According to r2SCAN meta-GGA, CaCuScS3 [P21/m] has a cell volume V of 234.0 Å³ and a number of atoms in the cell of 12.

According to WC, Al2RhS6Sc [R-3] has a unit cell volume (hexagonal axes, 30 atoms) of 547.0 Å³.

At the DFT (PBEsol) level, Ce2InPd2 [P4/mbm] shows a volume of the conventional unit cell of 222.1 Å³ and a number of formula units Z of 2.

According to r2SCAN meta-GGA, LuNiP [P-6m2] has a conventional cell volume of 47.85 Å³ and a number of formula units Z of 1.

According to r2SCAN meta-GGA, Ag5Al6 [Immm] has a unit-cell volume (22 atoms) of 374.5 Å³.

At the DFT (PBEsol) level, Fe3W [Fm-3m] shows a volume of the unit cell (Z = 4) of 191.3 Å³.

According to PET-OMat-S+D3(BJ) (machine-learned potential), InGaN2 [P3m1] has a unit-cell volume of 54.42 Å³ and a number of atoms in the cell of 4.

According to r2SCAN+U, NaO3V [Cmcm] has a volume of the conventional unit cell of 292.8 Å³, a number of formula units Z of 4 and a volume per atom of 14.64 Å³.

At the rigid-ion Morse (force field) level, GeO12Si4Sn [C2] shows a cell volume (36 atoms) of 509.2 Å³.

At the r2SCAN+U level, FePO4 [Pc] shows a cell volume (Z = 4) of 376.1 Å³.

At the SG4 level, TaTiW2 [P2/m] shows a volume of the unit cell (Z = 1) of 64.69 Å³ and a volume per atom of 16.17 Å³.

At the r2SCAN+rVV10 level, CCa3Os [Pmmm] shows a unit cell volume (5 atoms) of 129.4 Å³.

At the r2SCAN+rVV10 level, Br7F3Nb2 [C2] shows a unit cell volume (Z = 4) of 1374 Å³ and a volume per atom of 28.62 Å³.

According to SevenNet-l3i5 (machine-learned potential), epsilon-CFe3 has a unit-cell volume (8 atoms) of 81.17 Å³.

At the rVV10 level, PtS4Se4Zr3 [P3m1] shows a unit-cell volume (12 atoms) of 284.1 Å³.

At the r2SCAN+rVV10 level, BaLiLuO3 [Cmcm] shows a conventional cell volume of 333.6 Å³ and a number of formula units Z of 4.

At the PET-MAD-S 1.6 (machine-learned potential) level, Zn5Se3Te2 [Imm2] shows a cell volume of 498.6 Å³ and a number of formula units Z of 2.

According to r2SCAN meta-GGA, AlO4P [I-4] has a volume of the conventional unit cell (12 atoms) of 184.2 Å³ and a volume per atom of 15.35 Å³.

At the r2SCAN+rVV10 level, C28H32O4S2 [P-1] shows a unit cell volume (66 atoms) of 594.7 Å³ and a volume per atom of 9.010 Å³.

According to EAM (force field), CoCu3Ni2 [Cm] has a unit cell volume of 142.1 Å³, a number of formula units Z of 2 and a volume per atom of 11.84 Å³.

According to r2SCAN+D3, PbSiO3 [P2/c] has a unit-cell volume (60 atoms) of 880.2 Å³.

At the r2SCAN+D3(BJ) level, Al3P2Sb [P3m1] shows a volume of the conventional unit cell (6 atoms) of 137.6 Å³.

According to r2SCAN+rVV10, AuF6Ru [R-3] (remark: not the ground state) has a unit cell volume (hexagonal axes) of 330.4 Å³, a number of atoms in the cell of 24 and a volume per atom of 13.77 Å³.

At the PET-OMat-S (machine-learned potential) level, Ca3LaIn4 [I-4m2] shows a conventional cell volume of 472.7 Å³ and a number of atoms in the cell of 16.